{"compound": "BaTi2O5", "space_group": "Pnma", "method": "r²SCAN", "unit cell volume [Å³]": 440.6, "number of formula units Z": 4}